Calculated properties

| Crystal | Symmetry | Functional | Remark | Total magnetic moment [μB per formula unit] |
|---|---|---|---|---|
| ZrIBr | P-3m1 | r²SCAN+rVV10 | - | 0.00 |
| NiSrC | C2/m | r²SCAN | - | 0.00 |
| NiSeO4 | Cmcm | PBEsol+SOC | not the ground state | 2.00 |
| NiScC₂ | Amm2 | r²SCAN | - | 0.00 |
| WBe2 | Fd-3m | r²SCAN | - | 0.00 |
| RbAgPd2F6 | R32 | r²SCAN | - | 0.00 |
| Fe₂TlI₈ | C2/m | r²SCAN+U+rVV10 | - | 0.00 |
| ScNi₃F₁₅ | P6₃ | r²SCAN | - | 0.00 |
| OsLa₂NaO₆ | P2₁/c | r²SCAN | - | 0.00 |
| PdCo | R-3m | GGA-PBE | - | 2.15 |
| Zn₃La₂ | Cmcm | r²SCAN | - | 0.41 |
| CuBaF₆ | R-3m | GGA-PBEsol | - | 1.00 |